First-principles data

| crystal | symmetry | theory | remark | result |
|---|---|---|---|---|
| MgScInC2 | P-4m2 | GGA-PBE | - | volume of the conventional unit cell (Z = 1) 81.97 Å³; volume per atom 16.39 Å³ |
| Y2Sc | Cmcm | HISS | - | volume of the conventional unit cell 376.7 Å³; number of atoms in the cell 12 |
| Ga4Sb3N | Pm-3m | GGA-PBEsol | - | volume of the conventional unit cell 164.5 Å³; number of formula units Z 1; volume per atom 20.56 Å³ |
| SrCa2In6O12 | P-6 | HSE06 | - | volume of the conventional unit cell (Z = 1) 270.3 Å³ |
| PdCo | P-3m1 | MEAM (force field) | not the ground state | volume of the conventional unit cell 52.16 Å³; number of formula units Z 2 |
| NaIn4Br5 | Cmcm | r²SCAN+rVV10 | - | volume of the conventional unit cell 1254 Å³; number of atoms in the cell 40 |
| silver antimony selenide | R-3m | r²SCAN+rVV10 | - | volume of the conventional unit cell (hexagonal axes) 281.0 Å³; number of formula units Z 3; volume per atom 23.42 Å³ |
| Mo2RhCo | P4/mmm | MACE-MPA-0 (machine-learned potential) | - | volume of the conventional unit cell 55.55 Å³; number of formula units Z 1 |
| SrCaNi(PO4)2 | P-1 | r²SCAN+U | - | volume of the conventional unit cell 324.2 Å³; number of atoms in the cell 26 |
| K2VO2(AsO4) | P1 | r²SCAN+rVV10 | - | volume of the conventional unit cell (Z = 1) 154.3 Å³ |
| WRuIr2 | Ama2 | GGA-PBEsol | - | volume of the conventional unit cell (Z = 4) 226.0 Å³ |
| Mo5Ge3 | P6_3/mcm | LDA | - | volume of the conventional unit cell 235.2 Å³; number of formula units Z 2 |
| MoOBr2Cl2 | P1 | LDA | - | volume of the conventional unit cell (6 atoms) 129.7 Å³ |
| Y2CuO2I3 | P4/nmm | r²SCAN+rVV10 | - | volume of the conventional unit cell 386.7 Å³; number of atoms in the cell 16 |
| ThC2Cl2 | Pmmn | r²SCAN+rVV10 | - | volume of the conventional unit cell (Z = 2) 207.6 Å³ |
| CdZn3Se2Te2 | R3m | r²SCAN+D4 | - | volume of the conventional unit cell (hexagonal axes) 643.0 Å³; number of atoms in the cell 24 |